Simulation summary

DFT (r2SCAN) run on GaSrTeO5 (space group C2/c) finished: reflectance dip wavelength = 670 nm, reflectance R(λ_dip) = 7 %
r2SCAN+rVV10 shifted to the HSE06 gap run on C18H14ClNO2 (space group P21) finished: refractive index at 589 nm in a direction 41° from the a axis = 1.80, index of refraction for b-polarized light (589 nm) = 1.83, index of refraction at 589 nm for light polarized 37° from the c-axis = 1.99
HSEsol run on L12 Pt3Cr (space group Pm-3m), Ga dopant on a Cr site, 1/8 substitution finished: largest single-site spin moment (m_max) = 3.347 μ_B
r2SCAN with HSE06 band edges run on B-Ta2O5 (space group C2/c), C on O's site, site 8f at 0.11 0.45 0.97 finished: trap level Et − Ev (4+/2+) = 2.95 eV, trap depth Ec − Et (4+/2+) = 1.74 eV, trap level Et − Ev (2+/+) = 3.23 eV, trap depth Ec − Et (2+/+) = 1.46 eV
DFT-PBEsol run on PbMgSSe (space group Cm) finished: calculated direct band gap = 1.464 eV
r2SCAN+rVV10 run on Hg2LiRbBr6 (space group P1) finished: electric field gradient Vzz at Rb = 2.47 ×10²¹ V/m², asymmetry parameter of the electric field gradient at Rb = 0.61, modulus of the rubidium nuclear quadrupole coupling e²Qq/h = 7.99 MHz, highest pure quadrupole resonance frequency of rubidium = 4.24 MHz, electric field gradient Vzz at Li = 0.068 ×10²¹ V/m², asymmetry parameter of the electric field gradient at Li = 0.52
r2SCAN+rVV10 run on ErBa2Cl7 (space group P21/c) (remark: 4f levels left out) finished: ∂Eg/∂p = -2.5 meV/GPa, calculated volumetric deformation potential of the energy gap = 0.09 eV, calculated change in the smallest direct energy gap per unit volumetric strain = 0.02 eV, bulk modulus (K) = 36.6 GPa
r2SCAN+U+rVV10 run on FeF2·2H2O (space group C2/m) finished: average electron effective mass = 0.70 m0
DFT (r2SCAN) run on Sn2CdSe2Te (space group I4/mmm) finished: mean density of states in a window of roughly ±0.2 eV centred on EF = 0.187 states/eV per atom
DFT (r2SCAN) run on Al2NbW5 (space group P-4m2) finished: resistivity ρ at 300 K = 25 μΩ cm
r2SCAN+rVV10 run on In3MgNa3I8 (space group R-3m) finished: electric field gradient Vzz at Na = 0.159 ×10²¹ V/m², asymmetry parameter of the electric field gradient at Na = 0.45, modulus of the sodium nuclear quadrupole coupling e²Qq/h = 0.399 MHz, highest pure quadrupole resonance frequency of sodium = 0.206 MHz, electric field gradient Vzz at Mg = 0.019 ×10²¹ V/m², asymmetry parameter of the electric field gradient at Mg = 0.00
DFT (r2SCAN) run on NpTl3Br2F6 (space group P-3m1) finished: calculated minimum vertical gap between the valence and conduction bands = 0.46 eV
r2SCAN+rVV10 run on In6HgTe4 (space group P-1) finished: bulk elastic modulus = 36 GPa
DFT (r2SCAN) run on Ga6Ag6Ca (space group Immm) finished: calculated E_gap = 0.0 eV
DFT-PBEsol run on Al2Cu3Ni (space group P3m1), Pt dopant on a Ni site (next to 6 Cu and 6 Ni), Pt doping level: 16.7% finished: mean density of states in a window of roughly ±0.4 eV centred on EF = 0.484 states/eV per atom, degree of spin polarisation around EF = -3.09 %
r2SCAN+rVV10 run on Bi4Pb5 (space group P21/m) finished: V/N = 32 Å3/atom
DFT-PBEsol run on Nb2GaC (space group R3m) (remark: without LO-TO splitting) finished: highest optical phonon frequency at Γ = 654 cm-1
HSE06+D3 run on TiEuO3 (space group Pm-3m) finished: calculated minimum vertical gap between the valence and conduction bands = 0.60 eV
DFT (r2SCAN) run on AlPt9Y2 (space group Cmmm) finished: optical absorption per unit volume of a small spherical particle in water between 400 and 700 nm = 15 μm²/μm³, optical absorption per unit volume of a small spherical particle in water between 700 and 1350 nm = 4.3 μm²/μm³
r2SCAN+rVV10 run on Sr2PtAs3 (space group Fmmm) finished: worst-axis resistivity scaling figure of merit ρ0 × λ = 111 ×10⁻¹⁶ Ω m²
hybrid DFT (HSE06) run on HfCaNa2Se4 (space group P2/m) finished: calculated E_gap = 1.7 eV
r2SCAN+rVV10 run on U2MnRb2Se6 (space group C2/m) finished: electric field gradient Vzz at Rb = -5.24 ×10²¹ V/m², asymmetry parameter of the electric field gradient at Rb = 0.03, modulus of the rubidium nuclear quadrupole coupling e²Qq/h = 16.9 MHz, highest pure quadrupole resonance frequency of rubidium = 8.45 MHz, electric field gradient Vzz at Mn = 0.91 ×10²¹ V/m², asymmetry parameter of the electric field gradient at Mn = 0.79
DFT (r2SCAN) run on MgScLa2O (space group P4/mmm), neutral Sc monovacancy, Sc-rich growth conditions finished: ΔEf = 1.5 eV
r2SCAN+rVV10 with HSE06 band edges run on AuPS4 (space group P-1), O on S's site, site 2i at 0.19 0.77 0.48, in the growth that favours it most finished: formation energy with the Fermi level at midgap = 0.99 eV